GdNHBr [P63mc] was studied in HSE06, where its computed band gap equals 5.2 eV.
Within r²SCAN, the (20-1) surface of Mg3CuGa3 [C2/m] is found to have a work function of 3.8 eV.